DFT results

* Sc2Se5O13 in P-1: r2SCAN+rVV10 layer thickness d (between outermost atomic centres) 10.27 Å, basal spacing of the crystal 10.24 Å, shortest interlayer contact 2.84 Å